## CrSe6Y3 (No. 58)
r²SCAN results
atomic volume: 23 A^3/atom

## Ra2CmF8 (No. 12)
r²SCAN results
atomic volume: 17 A^3/atom